Calculated properties

formula & space group & theory & result \\
\hline
CaHfN2 & R-3m & DFT-PBEsol & unit cell volume (hexagonal axes, Z = 3) 152.7 Å³ \\
rhombohedral NbSSe & #160 & DFT (LDA) & unit cell volume (hexagonal axes, 9 atoms) 175.1 Å³ \\
monoclinic BaSnS$_{2}$ & #14 & HSE06+D3 & unit cell volume (16 atoms) 438.4 Å³ \\
monoclinic KTl$_{2}$InBr$_{4}$ & #10 & r2SCAN+rVV10 & unit cell volume 284.3 Å³; number of atoms in the cell 8 \\
TiVPbC & P-3m1 & DFT-PBEsol & unit cell volume 116.6 Å³; number of atoms in the cell 8 \\
orthorhombic ZnNiBr$_{4}$ & #63 & r2SCAN+rVV10 & unit cell volume (Z = 4) 585.8 Å³ \\
trigonal GaInP$_{2}$ & #156 & PET-OMat-S (machine-learned potential) & unit cell volume 189.1 Å³; number of atoms in the cell 8 \\
hexagonal CrTa$_{3}$Se$_{6}$ & #182 & DFT-r2SCAN & unit cell volume (20 atoms) 404.4 Å³; volume per atom 20.22 Å³ \\